PBEsol gives BeHgZnS3 in Imm2 a conventional cell volume (12 atoms) of 230.6 Å³ and a volume per atom of 19.22 Å³.
r²SCAN gives the Zr-Nb-In compound ZrNb$_3$In$_{10}$ in No. 38 a volume of the conventional unit cell (28 atoms) of 619.9 Å³ and a volume per atom of 22.14 Å³.